GGA-PBEsol predicts that BaAg2IrF8 (P2/m) (remark: other calculations of this phase find no net moment) has a net magnetic moment of 0.98 μB/formula unit.
r²SCAN gives Ba5V3Ni2O15 (P-3m1) (remark: another spin order may be lower) a net magnetic moment of 3.0 μB/formula unit.
PBE0 predicts that cesium perchlorate (I41/amd) has a net magnetic moment of 0.00 μB/formula unit.
r²SCAN gives CuBS2 (Pna21) a net magnetic moment of 0.00 μB/formula unit.
r²SCAN+rVV10 gives Zn2TeSe (P3m1) a net magnetic moment of 0.00 μB/formula unit.
GGA-PBE predicts that MnFe2CoNi8 (C2/m) (remark: another spin order may be lower) has a net magnetic moment of 15.18 μB/formula unit.
r²SCAN predicts that barium monosilicide (Cmcm) has a net magnetic moment of 0.00 μB/formula unit.
r²SCAN predicts that Ba2NdIn (Fm-3m) (remark: another spin order may be lower) has a net magnetic moment of 4.78 μB/formula unit.